cubic CdSe(111)A/trigonal Se(10-10) heterojunction
functional: r2SCAN+rVV10 with HSE06 band edges
VBM of CdSe relative to Se: 0.253 eV
CBM of CdSe relative to Se: 0.0687 eV

P-4m2 AlGaAs2(100) [zincblende (110)] on P21/c SrNb2O6(010), fit 2
functional: r2SCAN+rVV10 with HSE06 band edges
VBM of AlGaAs2 relative to SrNb2O6: 3.74 eV
CBM of AlGaAs2 relative to SrNb2O6: 0.976 eV

R-3m RbHoS2(0001) on Cmcm InPO4(010)
functional: r2SCAN+rVV10 with HSE06 band edges
remark: 4f levels left out
VBM of RbHoS2 relative to InPO4: 3.91 eV
CBM of RbHoS2 relative to InPO4: 2.54 eV

loellingite FeAs2(010)/orthorhombic P(010) heterojunction
functional: r2SCAN+rVV10 with HSE06 band edges
VBM of FeAs2 relative to P: -1.01 eV
CBM of FeAs2 relative to P: -0.08 eV

Fm-3m MgO(100) on Pnma Sb2Se3(101)
functional: r2SCAN+rVV10 with HSE06 band edges
VBM of MgO relative to Sb2Se3: -0.298 eV
CBM of MgO relative to Sb2Se3: 5.05 eV

SiC(110) (F-43m)/tetragonal Ba4As2O(001) heterojunction
functional: r2SCAN+rVV10 with HSE06 band edges
VBM of SiC relative to Ba4As2O: -0.99 eV
CBM of SiC relative to Ba4As2O: 0.11 eV

hexagonal BN(0001)/orthorhombic YAlO3(110) heterojunction
functional: r2SCAN+rVV10 with HSE06 band edges
VBM of BN relative to YAlO3: 0.33 eV
CBM of BN relative to YAlO3: -1.51 eV

Pn-3m SiC2N4(111) on P-3m1 HfS2(0001)
functional: r2SCAN+rVV10 with HSE06 band edges
VBM of SiC2N4 relative to HfS2: -0.743 eV
CBM of SiC2N4 relative to HfS2: 2.97 eV

I-42d CdSnP2(110) on F-43m GaAs(110)
functional: r2SCAN+rVV10 with dielectric-dependent hybrid r2SCAN band edges
remark: not checked against measurements
VBM of CdSnP2 relative to GaAs: -0.30 eV
CBM of CdSnP2 relative to GaAs: -0.36 eV

tetragonal AlInP2(100) [zincblende (110)]/orthorhombic SrZrO3(010) heterojunction, coincidence cell 4
functional: r2SCAN+rVV10 with HSE06 band edges
VBM of AlInP2 relative to SrZrO3: 3.33 eV
CBM of AlInP2 relative to SrZrO3: 0.216 eV

monoclinic Bi2O3(10-1)/cubic Cu3TaS4(100) heterojunction
functional: r2SCAN+rVV10 with HSE06 band edges
VBM of Bi2O3 relative to Cu3TaS4: -0.701 eV
CBM of Bi2O3 relative to Cu3TaS4: -0.488 eV

X1-La2SiO5(010)/zinc-blende ZnTe(110) heterojunction
functional: r2SCAN+rVV10 with HSE06 band edges
VBM of La2SiO5 relative to ZnTe: -2.11 eV
CBM of La2SiO5 relative to ZnTe: 2.10 eV

monoclinic NdCuS2(110)/rhombohedral SrCN2(01-12) heterojunction
functional: r2SCAN+rVV10 with HSE06 band edges
remark: 4f levels left out
VBM of NdCuS2 relative to SrCN2: 1.05 eV
CBM of NdCuS2 relative to SrCN2: -1.28 eV

tetragonal AgInSe2(103)/chalcopyrite CuInTe2(103) heterojunction
functional: r2SCAN+rVV10
remark: not checked against measurements
VBM of AgInSe2 relative to CuInTe2: -0.71 eV
CBM of AgInSe2 relative to CuInTe2: -0.65 eV

pyrochlore Lu2Sn2O7(110)/tetragonal CsAuCl3(112) heterojunction
functional: r2SCAN+rVV10 with HSE06 band edges
VBM of Lu2Sn2O7 relative to CsAuCl3: -0.805 eV
CBM of Lu2Sn2O7 relative to CsAuCl3: 2.81 eV

tetragonal ZnSiAs2(100)/cubic Si(100) heterojunction, coincidence cell 2
functional: r2SCAN+rVV10 with HSE06 band edges
remark: this method missed its lab check
VBM of ZnSiAs2 relative to Si: 0.23 eV
CBM of ZnSiAs2 relative to Si: 0.81 eV

tetragonal AgAlS2(101)/tetragonal ZnSiAs2(101) heterojunction
functional: HSE06
remark: this method missed its lab check
VBM of AgAlS2 relative to ZnSiAs2: -0.95 eV

R-3m BaSiF6(11-20) on R-3m Bi2Se3(0001)
functional: r2SCAN+rVV10 with HSE06 band edges
VBM of BaSiF6 relative to Bi2Se3: -4.45 eV
CBM of BaSiF6 relative to Bi2Se3: 5.64 eV

F-43m ZnSe(110) on I4/mmm La2O2Te(101)
functional: r2SCAN+rVV10 with HSE06 band edges
VBM of ZnSe relative to La2O2Te: -2.32 eV
CBM of ZnSe relative to La2O2Te: -2.60 eV

orthorhombic SrCaGe(100)/hexagonal MgTe(10-10) heterojunction
functional: r2SCAN+rVV10 with HSE06 band edges
VBM of SrCaGe relative to MgTe: 1.86 eV
CBM of SrCaGe relative to MgTe: -0.39 eV

tetragonal AlInAs2(001) [zincblende (100)]/cubic GaAs(100) heterojunction, coincidence cell 2
functional: HSE06
remark: not checked against measurements
VBM of AlInAs2 relative to GaAs: -0.18 eV
CBM of AlInAs2 relative to GaAs: -0.10 eV

cubic AlP(110)/tetragonal ZnSnP2(110) heterojunction, coincidence cell 4
functional: r2SCAN+rVV10 with dielectric-dependent hybrid r2SCAN band edges
remark: this method missed its lab check
VBM of AlP relative to ZnSnP2: -0.96 eV
CBM of AlP relative to ZnSnP2: -0.19 eV

cubic CdSe(110)/tetragonal CdZnTe2(100) [zincblende (110)] heterojunction, coincidence cell 3
functional: r2SCAN+rVV10
remark: this method missed its lab check
VBM of CdSe relative to CdZnTe2: -0.71 eV
CBM of CdSe relative to CdZnTe2: -0.92 eV

cubic CaO(100)/α-CdP2(100) heterojunction
functional: r2SCAN+rVV10 with HSE06 band edges
VBM of CaO relative to CdP2: -1.08 eV
CBM of CaO relative to CdP2: 2.11 eV